Calculated properties

CoCuSn$_{4}$ (No. 15) by r2SCAN → absolute value of the spin moment μ$_{S}$ at the Co site (SOC included) 0.61 Bohr magnetons
LiCuSbO$_{4}$ (No. 74) by r2SCAN → absolute value of the spin moment μ$_{S}$ at the Cu site (SOC included) 0.67 Bohr magnetons, net μ$_{spin}$ (SOC) 1.00 μB per formula unit
K$_{3}$Ac$_{3}$NpS$_{8}$ (No. 166) by r²SCAN+rVV10 → absolute value of the spin moment μ$_{S}$ at the Np site (SOC included) 2.80 Bohr magnetons
Li2PaSn3Se6 (C2/m) by r²SCAN+rVV10 → absolute value of the spin moment μ$_{S}$ at the Pa site (SOC included) 0.91 Bohr magnetons
Hf$_{3}$Co$_{6}$Ga$_{2}$ (No. 229) by r2SCAN → absolute value of the spin moment μ$_{S}$ at the Co site (SOC included) 1.25 Bohr magnetons, net μ$_{spin}$ (SOC) 6.53 μB per formula unit
AgPuH2Cl8 (P-1) by r²SCAN+rVV10 → absolute value of the spin moment μ$_{S}$ at the Ag site (SOC included) 0.32 Bohr magnetons, absolute value of the spin moment μ$_{S}$ at the Pu site (SOC included) 3.59 Bohr magnetons, net μ$_{spin}$ (SOC) 2.87 μB per formula unit
UHf$_{2}$S$_{6}$ (No. 12) by r²SCAN+rVV10 → absolute value of the spin moment μ$_{S}$ at the U site (SOC included) 1.70 Bohr magnetons, net μ$_{spin}$ (SOC) 1.88 μB per formula unit
PbInMoF$_{6}$ (No. 163) by r²SCAN+U → absolute value of the spin moment μ$_{S}$ at the Mo site (SOC included) 1.76 Bohr magnetons, net μ$_{spin}$ (SOC) 2.99 μB per formula unit
Tl$_{3}$PuBr$_{6}$ (No. 14) by r²SCAN+U → absolute value of the spin moment μ$_{S}$ at the Pu site (SOC included) 4.64 Bohr magnetons, net μ$_{spin}$ (SOC) 4.85 μB per formula unit
Tl5UTe5 (P-1, no. 2) by r²SCAN+rVV10 → absolute value of the spin moment μ$_{S}$ at the U site (SOC included) 1.65 Bohr magnetons
MnSnSe$_{3}$ (No. 11) by r²SCAN+rVV10 → absolute value of the spin moment μ$_{S}$ at the Mn site (SOC included) 4.07 Bohr magnetons
KNa2NpCl6 (R3) by r²SCAN+rVV10 → absolute value of the spin moment μ$_{S}$ at the Np site (SOC included) 3.56 Bohr magnetons, net μ$_{spin}$ (SOC) 3.88 μB per formula unit